{"compound": "amorphous La2Si2O7", "system": "interstitial F (F_i), averaged over sites, EF = E_VBM, relative to F2 molecules", "method": "HSE06", "remark": "this method failed its lab check; a learned potential made the glass", "defect formation energy (q = -1) [eV]": -0.55}
{"compound": "amorphous GeO2", "system": "interstitial Li (Li_i), averaged over sites, EF = E_VBM, μ_Li from bcc Li", "method": "r2SCAN", "remark": "the same calculation in HSE06 failed its lab check; a learned potential made the glass", "defect formation energy (q = +1) [eV]": -5.17, "defect formation energy (q = 0) [eV]": -1.26}
{"compound": "amorphous Zr2Al2O7", "system": "Si on the O site (Si_O), site-averaged, EF at the VBM, chemical potentials referenced to elemental Si and molecular O2", "method": "r2SCAN", "remark": "the same calculation in HSE06 failed its lab check; a learned potential made the glass", "defect formation energy (q = +2) [eV]": 2.07, "defect formation energy (q = +1) [eV]": 5.39, "defect formation energy (q = 0) [eV]": 8.38, "defect formation energy (q = -1) [eV]": 12.09, "defect formation energy (q = -2) [eV]": 15.67}
{"compound": "amorphous HfO2", "system": "H on the O site (H_O), mean across sites, Fermi energy at the valence band edge, with molecular H2 and molecular O2 as reference states", "method": "HSE06", "remark": "this method failed its lab check; a learned potential made the glass", "defect formation energy (q = +1) [eV]": 0.80, "defect formation energy (q = 0) [eV]": 5.63}